DFT results

crystal, symmetry, system, theory, surface energy γ [J/m2]
chromium telluride (Cr₂Te₃), "P-31c, no. 163", (2-1-12) facet, r2SCAN, 0.51
dysprosium thallium sulfide (Dy₃TlS), "Pnma, no. 62", (001) facet, r²SCAN+rVV10, 1.30
Ba12Zn12PdZrS28, I4/m, (100) surface, r2SCAN, 0.61